First-principles data

crystal; symmetry; experiment; theory; result
CaZnOS; P63mc; density = 3.66 g/cm³ (hexagonal, calculated from lattice parameters); r²SCAN; "density ρ 3.69 g cm⁻³; energy above the lowest-energy combination of other phases 8 meV per atom"
ReCrCs4P4; C2/m; -; r2SCAN+rVV10; "density ρ 4.58 g cm⁻³; cohesive energy 3.41 eV/atom; total DOS at the Fermi energy 0.461 per eV per atom"
Ge3P2; C2/m; -; r²SCAN; "density ρ 3.84 g cm⁻³; energy above the lowest-energy combination of other phases 39 meV per atom; cohesive energy 3.66 eV/atom"
RuCrBa2O6; R3m; -; r²SCAN; "density ρ 6.58 g cm⁻³; cohesive energy 5.48 eV/atom"